At the r2SCAN+rVV10 level, VSn3Se8 (P2/m) shows a cell volume of 299.4 Å³ and a number of formula units Z of 1.
According to DFT-r2SCAN, NbNi5Cu2 (I4/mmm, no. 139) has a cell volume (16 atoms) of 183.7 Å³.
At the DFT-r2SCAN level, Ti3Rh2 (I4/mmm, no. 139) shows a cell volume of 150.6 Å³, a number of formula units Z of 2 and a volume per atom of 15.06 Å³.
According to SCAN, K4ZnP2 (R-3m, no. 166) has a cell volume (hexagonal axes) of 709.1 Å³ and a number of formula units Z of 3.
According to DFT-HSE06, ScRuNiIn (F-43m, no. 216) has a cell volume of 251.2 Å³ and a number of atoms in the cell of 16.
According to DFT-HSE06, BeMgGe2As4 (I-42m) has a cell volume of 351.5 Å³, a number of atoms in the cell of 16 and a volume per atom of 21.97 Å³.
According to MACE-MPA-0 (machine-learned potential), NdY (R-3m, no. 166) (remark: not the ground state) has a cell volume (hexagonal axes, 6 atoms) of 202.7 Å³ and a volume per atom of 33.79 Å³.
According to DFT-PBE, MgTiNi (P6222) has a cell volume (Z = 6) of 286.7 Å³.